Simulation summary

Compound; Space group; Theory; Result
C₅H₅AlBr₃N; P2₁/c; r²SCAN+rVV10; "2p-projected electron count per C site in the occupied bands 2.8; barycentre of the filled part of the C 2p band referenced to the valence band edge Ev -4.47 eV; 4p-projected electron count per Br site in the occupied bands 5.4; barycentre of the filled part of the Br 4p band referenced to the valence band edge Ev -1.05 eV"
Mg₃RhIr₂Ga₃; P6̄2m; r²SCAN; "4p-projected electron count per Ga site in the occupied bands 2.5; occupied Ga 4p band centre relative to EF -3.70 eV"
Ti3InGa2; P4/mmm; r²SCAN; "4s-projected electron count per Ga site in the occupied bands 1.1; occupied Ga 4s band centre relative to EF -7.03 eV; 4p-projected electron count per Ga site in the occupied bands 2.4; occupied Ga 4p band centre relative to EF -3.23 eV"
LiUNbO₆; P2₁/c; r²SCAN; "6d-projected electron count per U site in the occupied bands 1.6; barycentre of the filled part of the U 6d band referenced to the valence band edge Ev -3.27 eV; 5f-projected electron count per U site in the occupied bands 2.5; barycentre of the filled part of the U 5f band referenced to the valence band edge Ev -1.84 eV; 4d-projected electron count per Nb site in the occupied bands 2.5; barycentre of the filled part of the Nb 4d band referenced to the valence band edge Ev -3.43 eV"
ScPt2In; P4/mmm; r²SCAN; "3d-projected electron count per Sc site in the occupied bands 1.8; occupied Sc 3d band centre relative to EF -3.13 eV; 5d-projected electron count per Pt site in the occupied bands 9.0; occupied Pt 5d band centre relative to EF -3.73 eV; 5s-projected electron count per In site in the occupied bands 1.2; occupied In 5s band centre relative to EF -6.63 eV"
Sc4GeTe2Se; P2/m; r²SCAN; "3d-projected electron count per Sc site in the occupied bands 1.9; occupied Sc 3d band centre relative to EF -2.78 eV; 4s-projected electron count per Ge site in the occupied bands 1.4; occupied Ge 4s band centre relative to EF -8.87 eV; 4p-projected electron count per Ge site in the occupied bands 3.5; occupied Ge 4p band centre relative to EF -2.33 eV"
Cs₂CrI₄; I4/mmm; r²SCAN+U+rVV10; "5p-projected electron count per Cs site in the occupied bands 6.0; occupied Cs 5p band centre relative to EF -8.85 eV; 3d-projected electron count per Cr site in the occupied bands 4.7; occupied Cr 3d band centre relative to EF -2.45 eV; 5p-projected electron count per I site in the occupied bands 5.6; occupied I 5p band centre relative to EF -2.76 eV"
C₈H₆Br₂Cu₂N₄; P2₁/c; r²SCAN+rVV10; "3d-projected electron count per Cu site in the occupied bands 9.6; barycentre of the filled part of the Cu 3d band referenced to the valence band edge Ev -1.07 eV; 2p-projected electron count per C site in the occupied bands 2.4; barycentre of the filled part of the C 2p band referenced to the valence band edge Ev -6.29 eV; 2p-projected electron count per N site in the occupied bands 3.0; barycentre of the filled part of the N 2p band referenced to the valence band edge Ev -5.88 eV"
C₁₅H₁₉NO₂S; P1̄; r²SCAN+rVV10; "2p-projected electron count per C site in the occupied bands 2.9; barycentre of the filled part of the C 2p band referenced to the valence band edge Ev -5.09 eV; 1s-projected electron count per H site in the occupied bands 0.7; barycentre of the filled part of the H 1s band referenced to the valence band edge Ev -5.85 eV; 2p-projected electron count per O site in the occupied bands 4.8; barycentre of the filled part of the O 2p band referenced to the valence band edge Ev -4.05 eV"
K₂URuO₆; Fm3̄m; r²SCAN; "3p-projected electron count per K site in the occupied bands 5.9; occupied K 3p band centre relative to EF -13.14 eV; 6d-projected electron count per U site in the occupied bands 1.7; occupied U 6d band centre relative to EF -4.81 eV; 5f-projected electron count per U site in the occupied bands 2.5; occupied U 5f band centre relative to EF -3.59 eV"
FePS; Pmn2₁; r²SCAN; "3d-projected electron count per Fe site in the occupied bands 6.9; occupied Fe 3d band centre relative to EF -2.29 eV; 3p-projected electron count per P site in the occupied bands 3.4; occupied P 3p band centre relative to EF -4.27 eV; 3p-projected electron count per S site in the occupied bands 4.4; occupied S 3p band centre relative to EF -5.10 eV"
BiScOsO₆; P3̄1c; r²SCAN; "5d-projected electron count per Os site in the occupied bands 5.1; occupied Os 5d band centre relative to EF -5.27 eV; 2p-projected electron count per O site in the occupied bands 4.9; occupied O 2p band centre relative to EF -3.86 eV"